| Compound | Symmetry | Functional | Remark | Result |
|---|---|---|---|---|
| In$_{3}$Rh$_{2}$Sc$_{3}$ | P-62m | r²SCAN | - | net magnetic moment 0.00 μB per formula unit |
| NiSO$_{3}$·5H$_{2}$O | P1 | r2SCAN+rVV10 | - | total magnetic moment per formula unit 0.00 μB |
| AgYOSe | P4/nmm | r²SCAN | - | net moment per formula unit 0.00 μB |
| Bi$_{2}$RbCsO$_{4}$ | C2 | r²SCAN | - | total spin moment per formula unit 0.00 μB |
| PdIr$_{2}$Ni | R-3m | r²SCAN | - | net magnetic moment 0.6 μB per formula unit |
| GaCu$_{2}$I$_{5}$ | C2 | HSE06+D3 | - | total spin moment 0.00 μB per formula unit |
| Sc$_{2}$AgS$_{3}$Cl | P3m1 | r2SCAN+rVV10 | - | total moment μ$_{tot}$ 0.00 μB per formula unit |
| NbBeCsO$_{4}$ | F-43m | r2SCAN+rVV10 | - | magnetic moment 0.00 μB per formula unit |
| FeCrNa$_{6}$Si$_{2}$C$_{2}$O$_{14}$ | Pm | LDA+U | not the ground state | magnetic moment 8.00 μB/formula unit |
| NH$_{8}$In$_{8}$PI$_{10}$ | Pm | r2SCAN+rVV10 | - | total moment μ$_{tot}$ 0.00 μB per formula unit |
| Ga3(SeO4)2F5 | C2/c | HSE06 | - | net moment per formula unit 0.00 μB |
| Au$_{6}$MnHf | C2/m | r²SCAN | - | total magnetic moment per formula unit 4.50 μB |
| Mn$_{2}$AgLi$_{3}$O$_{6}$ | C2/m | r²SCAN | - | net moment 0.00 μB/formula unit |
| MgSc2S3 | P-3m1 | r²SCAN | - | magnetic moment per formula unit 0.00 μB |
| Na3La(O2)3 | P1 | r²SCAN | - | net magnetisation per formula unit 0.00 μ_B |
| Mn$_{2}$RbAsSe | I-4m2 | SCAN | not the ground state | total spin moment 9.12 μB per formula unit |
| Cd$_{4}$Pb$_{3}$Te$_{2}$I$_{10}$ | P-3m1 | r2SCAN+rVV10 | - | net magnetic moment 0.00 μB per formula unit |
| Cu$_{2}$NiCo | P3m1 | LDA | another spin order may be lower | net magnetisation per formula unit 2.08 μ_B |
| cubic scandium fluoride | - | r²SCAN | - | magnetic moment 0.00 μB/formula unit |
| SnVSe$_{3}$Te | Cm | rev-vdW-DF2 | another spin order may be lower | total spin moment per formula unit 0.67 μB |
| Co5CuAl6 | Cmmm | HSE06 | other calculations of this phase find no net moment | magnetic moment 4.39 μB/formula unit |
| ZnCoMn$_{2}$N | P4/mmm | r²SCAN | - | net magnetisation per formula unit 8.1 μ_B |
| Bi$_{4}$Mn$_{2}$AlCa | Pmm2 | r²SCAN | - | total spin moment 0.00 μB per formula unit |
| ZnPd$_{2}$Zr | Pmma | r²SCAN | - | total magnetic moment per formula unit 0.00 μB |
| MnTiH$_{4}$ | P4/mmm | GGA-PBEsol | - | total magnetic moment per formula unit 0.00 μB |
| FeBe$_{2}$BaO$_{4}$ | P-62c | PBE+U | another spin order may be lower | magnetic moment 4.0 μB per formula unit |
| LaLu2Y2S5 | I4/mmm | r²SCAN | - | magnetic moment 0.00 μB per formula unit |
| Cu$_{12}$Ni$_{5}$Ca$_{2}$ | R-3m | r²SCAN | - | magnetic moment per formula unit 0.83 μB |
| O3-lithium chromium oxide | - | HSE06 | - | total magnetic moment 0.00 μB per formula unit |
| AgEuSF | P4/nmm | PBEsol+SOC | another spin order may be lower | net magnetic moment 6.87 μB per formula unit |
| NaHgIn | Pnma | r²SCAN | - | total moment μ$_{tot}$ 0.00 μB per formula unit |
| Mn3SnP4O16 | Pm | PBE+U | other calculations of this phase find no net moment | total magnetic moment per formula unit 13.01 μB |